Simulation summary

crystal	space group	system	functional	remark	computed band gap [eV]	experiment
monoclinic AgSbTe	C2/m, #12	-	DFT-HSE06	-	0.00	-
monoclinic Ba<sub>2</sub>FeN<sub>2</sub>	C2/m, #12	-	DFT-r2SCAN	-	0.19	-
Ta2O5	Cmmm	-	DFT-HSE06	-	3.68	Ta2O5 (phase not stated): band gap 4.0 eV (approximate)
SrPt2InGe	P4/nmm	-	DFT-r2SCAN	-	0.00	-
rhombohedral tungsten disulphide	-	sheared by +1.5% between the [1-100] and [11-20] axes	MN15	-	3.10	unstrained WS2 (3R, R3m): optical gap 2.07 eV
FrTl2NbS4	I-42m	-1.6% uniaxial strain along [110]	r2SCANh	-	3.39	-
tetragonal Cr<sub>2</sub>MoCu<sub>12</sub>	I4/m, #87	-	PBEsol+SOC	-	0.00	-
tetragonal Hf<sub>2</sub>TiNi<sub>2</sub>	P4/mbm, #127	-	DFT-r2SCAN	-	0.00	-
trigonal CsYHgBr<sub>6</sub>	P312, #149	at 1 GPa	DFT-HSE06	-	3.16	-
BaTa2Se6	P-31m	-	DFT-HSE06	-	1.69	-
tetragonal K<sub>2</sub>RuClBr<sub>5</sub>	I4mm, #107	-	DFT-HSE06	doubtful	1.53	-
tetragonal ScZrP<sub>2</sub>	I4<sub>1</sub>/amd, #141	-	DFT (LDA)	-	0.00	-
NbPt	Pmma	-	HISS+SOC	-	0.00	NbPt (phase not stated): band gap 0 eV (a metal, no gap)
monoclinic KLiCeO<sub>3</sub>	P2<sub>1</sub>/m, #11	-	DFT-r2SCAN	-	2.58	-
TlYSi2O6	C2/c	-	DFT-HSE06	-	5.41	-
monoclinic barium orthoborate	C2/m, #12	-	DFT-HSE06	-	4.61	-